Simulation summary

| formula | symmetry | theory | result |
|---|---|---|---|
| CaOBr | C2/m | LDA | volume of the unit cell (Z = 4) 241.4 Å³; volume per atom 20.12 Å³ |
| Mg2Ni4C | I41/amd | r²SCAN | volume of the unit cell 324.5 Å³; number of formula units Z 4; volume per atom 11.59 Å³ |
| Ba4Sb2SiS11 | Cmc21 | r2SCAN+rVV10 | volume of the unit cell (Z = 4) 1877 Å³ |
| MgAuGa | F-43m | r²SCAN | volume of the unit cell 237.8 Å³; number of atoms in the cell 12 |
| half-Heusler TiNiSn | F-43m | rev-vdW-DF2 | volume of the unit cell (12 atoms) 206.8 Å³ |
| Na8SeS3 | Pm-3m | PET-OMAD-S (machine-learned potential) | volume of the unit cell 284.4 Å³; number of formula units Z 1 |
| Cr2F5 | C2/c | revPBE | volume of the unit cell (28 atoms) 375.7 Å³ |
| Au2Cu2SnSb | R3m | r2SCAN+SOC | volume of the unit cell (hexagonal axes) 359.7 Å³; number of atoms in the cell 18; volume per atom 19.99 Å³ |
| PtAuSn6Ge2 | P1 | GGA-PBEsol | volume of the unit cell 226.3 Å³; number of atoms in the cell 10 |
| Hg2SiO4 | Pnma | r²SCAN | volume of the unit cell 452.2 Å³; number of formula units Z 4; volume per atom 16.15 Å³ |
| In2Ga2P2SbAs | P2 | MACE-MPA-0 (machine-learned potential) | volume of the unit cell 212.6 Å³; number of atoms in the cell 8; volume per atom 26.58 Å³ |
| lead(II) oxide | P63/mmc | PBE+D3(BJ) | volume of the unit cell (Z = 2) 70.06 Å³ |
| Pt2Au3 | R-3m | r²SCAN | volume of the unit cell (hexagonal axes, 15 atoms) 247.7 Å³ |
| AgInTeSe | I212121 | r2SCAN+rVV10 | volume of the unit cell 486.6 Å³; number of formula units Z 4 |
| ZnSc2ZrN4 | I-4 | HSE06 | volume of the unit cell 225.3 Å³; number of atoms in the cell 16 |
| Mg2Cd4SeSTe4 | C2 | PET-OMAD-S (machine-learned potential) | volume of the unit cell 662.2 Å³; number of atoms in the cell 24 |
| Cd2SSe | Pmc21 | r²SCAN | volume of the unit cell 217.2 Å³; number of formula units Z 2; volume per atom 27.15 Å³ |
| CaAg6Ga2 | P4/mmm | HSE06 | volume of the unit cell 174.4 Å³; number of formula units Z 1 |
| Ti3NbSn2B4 | P-6m2 | GGA-PBE | volume of the unit cell 263.0 Å³; number of atoms in the cell 20 |
| AgCuF6 | P312 | HSE06 | volume of the unit cell 95.75 Å³; number of formula units Z 1 |
| zinc germanium nitride | P3m1 | GGA-PBE | volume of the unit cell (4 atoms) 47.94 Å³ |
| strontium chlorite | Cm | r²SCAN | volume of the unit cell 228.2 Å³; number of formula units Z 2 |
| Mn2NbO3F3 | P21 | r2SCAN+U | volume of the unit cell 229.7 Å³; number of atoms in the cell 18; volume per atom 12.76 Å³ |
| Mn2RhPt9 | P4/mmm | r²SCAN | volume of the unit cell 179.6 Å³; number of formula units Z 1 |
| Fe2Ni5 | R-3m | MACE-MPA-0 (machine-learned potential) | volume of the unit cell (hexagonal axes) 237.8 Å³; number of atoms in the cell 21 |
| ScBa2Cu3O7 | Pmmm | MACE-MPA-0 (machine-learned potential) | volume of the unit cell 173.7 Å³; number of formula units Z 1; volume per atom 13.36 Å³ |
| Al2PBi | R3m | GGA-PBEsol | volume of the unit cell (hexagonal axes, 12 atoms) 307.9 Å³ |
| In2AlP2Sb | I4mm | PET-OMat-S (machine-learned potential) | volume of the unit cell (12 atoms) 284.2 Å³ |
| NiPt3Si4 | Pm | GGA-PBEsol | volume of the unit cell (Z = 1) 113.1 Å³ |
| La4RuPt | C2/c | r²SCAN | volume of the unit cell 735.8 Å³; number of formula units Z 4 |
| Pb2CdSnS4 | R-3m | r2SCAN+SOC | volume of the unit cell (hexagonal axes) 584.6 Å³; number of atoms in the cell 24; volume per atom 24.36 Å³ |
| HgBeTe2 | I-42d | HSE06 | volume of the unit cell 446.7 Å³; number of formula units Z 4; volume per atom 27.92 Å³ |